Simulation summary

| Formula | Space group | System | Method | Remark | Result |
|---|---|---|---|---|---|
| Y0.5Dy1.5O3 | Ia-3 | substitutionally disordered alloy | r2SCAN | - | ΔE_mix 0.1 meV/atom; solid-solution interaction parameter W 0.001 eV per shared site; volumetric mass density 7.50 g/cm^3; excess volume relative to Vegard's law 0.0 % |
| CoPdMnAl | Fm-3m | substitutionally disordered alloy | r2SCAN | - | ΔE_mix -10.1 meV/atom; solid-solution interaction parameter W -0.081 eV per shared site; net spin moment ms 1.26 μB/atom; volumetric mass density 7.82 g/cm^3; excess volume relative to Vegard's law 1.9 % |
| Cr1.5Fe0.5B | I4/mcm | random alloy | r2SCAN | - | ΔE_mix 42.5 meV/atom; solid-solution interaction parameter W 0.340 eV per shared site; net spin moment ms 0.35 μB/atom; volumetric mass density 7.02 g/cm^3; excess volume relative to Vegard's law -0.1 % |
| CdSnAs1.25P0.75 | I-42d | random alloy | r²SCAN+rVV10 | - | ΔE_mix 3.0 meV/atom; solid-solution interaction parameter W 0.025 eV per shared site; volumetric mass density 5.37 g/cm^3; excess volume relative to Vegard's law -0.1 % |
| Mg0.5Zn0.5SiP2 | I-42d | substitutionally disordered alloy | r2SCAN | - | ΔE_mix 12.5 meV/atom; solid-solution interaction parameter W 0.201 eV per shared site; volumetric mass density 2.81 g/cm^3; excess volume relative to Vegard's law 0.0 % |
| Cr0.75Fe0.25B4 | Pnnm | substitutionally disordered alloy | r2SCAN | - | ΔE_mix 0.5 meV/atom; solid-solution interaction parameter W 0.015 eV per shared site; net spin moment ms 0.02 μB/atom; volumetric mass density 4.40 g/cm^3; excess volume relative to Vegard's law 0.3 % |
| Cu2HgSiSeS3 | Pmn2_1 | substitutionally disordered alloy | r2SCAN | - | ΔE_mix 5.2 meV/atom; solid-solution interaction parameter W 0.055 eV per shared site; volumetric mass density 5.51 g/cm^3; excess volume relative to Vegard's law 0.0 % |
| Al3.467Y0.533C3 | R-3m | substitutionally disordered alloy | r2SCAN | The cell didn't keep the structure that is given, since its atoms moved up to 1.5 Å from their sites, so its values are those of a distorted form | ΔE_mix 68.3 meV/atom; solid-solution interaction parameter W 1.034 eV per shared site; volumetric mass density 3.32 g/cm^3; excess volume relative to Vegard's law 1.6 % |
| Ba0.5Ca0.5WO4 | C2/c | substitutionally disordered alloy | r2SCAN | - | ΔE_mix 25.7 meV/atom; solid-solution interaction parameter W 0.616 eV per shared site; volumetric mass density 6.26 g/cm^3; excess volume relative to Vegard's law 0.4 % |
| Mo0.75Cr0.25Te2 | P63/mmc | random alloy | r²SCAN+rVV10 | - | ΔE_mix 35.3 meV/atom; solid-solution interaction parameter W 0.564 eV per shared site; volumetric mass density 7.29 g/cm^3; excess volume relative to Vegard's law 0.2 % |
| Cr0.75Mn0.25Au4 | I4/m | substitutionally disordered alloy | r2SCAN | - | ΔE_mix 4.5 meV/atom; solid-solution interaction parameter W 0.120 eV per shared site; volumetric mass density 16.35 g/cm^3; excess volume relative to Vegard's law 0.1 % |
| Nb3Te2Se2 | P6_3/m | substitutionally disordered alloy | r²SCAN+rVV10 | - | ΔE_mix 23.5 meV/atom; solid-solution interaction parameter W 0.165 eV per shared site; volumetric mass density 6.88 g/cm^3; excess volume relative to Vegard's law 0.3 % |
| Cu2HgSnTe3.6S0.4 | I-42m | substitutionally disordered alloy | r²SCAN+rVV10 | - | ΔE_mix 10.4 meV/atom; solid-solution interaction parameter W 0.232 eV per shared site; volumetric mass density 6.63 g/cm^3; excess volume relative to Vegard's law -0.1 % |
| NbV0.75P0.25O5 | Pnma | substitutionally disordered alloy | r2SCAN | - | ΔE_mix 4.0 meV/atom; solid-solution interaction parameter W 0.149 eV per shared site; volumetric mass density 3.33 g/cm^3; excess volume relative to Vegard's law -2.6 % |
| Cd0.875Pb0.125S | P6_3mc | substitutionally disordered alloy | r²SCAN+rVV10 | The cell didn't keep the structure that is given, since its atoms moved up to 1.0 Å from their sites, so its values are those of a distorted form | ΔE_mix 24.7 meV/atom; solid-solution interaction parameter W 0.453 eV per shared site; volumetric mass density 5.05 g/cm^3; excess volume relative to Vegard's law -0.9 % |
| Zn1.25Mg0.75PN3 | Cmc2_1 | substitutionally disordered alloy | r2SCAN | - | ΔE_mix 1.2 meV/atom; solid-solution interaction parameter W 0.016 eV per shared site; volumetric mass density 4.52 g/cm^3; excess volume relative to Vegard's law 0.1 % |
| Al1.958Dy0.042O3 | R-3c | substitutionally disordered alloy | r2SCAN | - | ΔE_mix 19.0 meV/atom; solid-solution interaction parameter W 2.333 eV per shared site; volumetric mass density 4.15 g/cm^3; excess volume relative to Vegard's law 0.0 % |
| Pb0.933Cr0.067Te | Fm-3m | substitutionally disordered alloy | r²SCAN+rVV10 | - | ΔE_mix 23.0 meV/atom; solid-solution interaction parameter W 0.740 eV per shared site; net spin moment ms 0.13 μB/atom; volumetric mass density 8.05 g/cm^3; excess volume relative to Vegard's law 0.3 % |
| Cu2Zn0.667Mg0.333SiSe4 | Pmn2_1 | substitutionally disordered alloy | r2SCAN | - | ΔE_mix 1.2 meV/atom; solid-solution interaction parameter W 0.043 eV per shared site; volumetric mass density 5.07 g/cm^3; excess volume relative to Vegard's law 0.0 % |
| LaY0.75Pd0.25O3 | Pnma | substitutionally disordered alloy | r2SCAN | - | ΔE_mix 23.0 meV/atom; solid-solution interaction parameter W 0.613 eV per shared site; net spin moment ms 0.02 μB/atom; volumetric mass density 6.32 g/cm^3; excess volume relative to Vegard's law 0.3 % |
| MgTe0.104Se0.896 | P6_3mc | substitutionally disordered alloy | r²SCAN+rVV10 | - | ΔE_mix 6.4 meV/atom; solid-solution interaction parameter W 0.138 eV per shared site; volumetric mass density 3.36 g/cm^3; excess volume relative to Vegard's law -0.1 % |
| Ni0.75Cu0.25Nb2O6 | Pbcn | random alloy | r²SCAN+U | - | ΔE_mix 1.4 meV/atom; solid-solution interaction parameter W 0.067 eV per shared site; net spin moment ms 0.19 μB/atom; volumetric mass density 5.62 g/cm^3; excess volume relative to Vegard's law -0.1 % |
| Y0.25La0.75CoO3 | Pnma | random alloy | r²SCAN+U | - | ΔE_mix 18.6 meV/atom; solid-solution interaction parameter W 0.497 eV per shared site; net spin moment ms 0.00 μB/atom; volumetric mass density 6.60 g/cm^3; excess volume relative to Vegard's law 2.2 % |
| CuGaTe0.208S1.792 | I-42d | substitutionally disordered alloy | r²SCAN+rVV10 | - | ΔE_mix 22.1 meV/atom; solid-solution interaction parameter W 0.473 eV per shared site; volumetric mass density 4.71 g/cm^3; excess volume relative to Vegard's law 0.0 % |